First-principles data

| compound | symmetry | theory | remark | net moment [μB/formula unit] |
|---|---|---|---|---|
| rhombohedral Rb₂Sn(BO₃)₂ | R3̄m | DFT-r2SCAN | - | 0.00 |
| tetragonal TiCrN₂ | P4/mmm | DFT-r2SCAN | other calculations of this phase find no net moment | 2.58 |
| cubic Cs₂Pd | Fm3̄m | DFT-PBEsol | - | 0.00 |
| tetragonal Ag₂InBS₄ | I4̄ | r2SCAN+rVV10 | - | 0.00 |
| cubic Sc₂Ir₂O₇ | Fd3̄m | DFT-r2SCAN | - | 2.00 |
| tetragonal VFe₂ | I4/mmm | DFT-r2SCAN | - | 3.39 |
| tetragonal Fe₅Al₈ | I4/mmm | DFT-r2SCAN | - | 9.23 |
| trigonal TiSeS | P3̄m1 | r2SCAN+rVV10 | - | 0.00 |